DFT results

According to r2SCAN+rVV10, the (0001) surface plane of ErHCl (space group R-3m) (outermost layer Cl, subsurface Er) has an E_cleav of 15.4 meV Å⁻² and an isotropic surface stress f (tensile positive) of 0.0 N/m.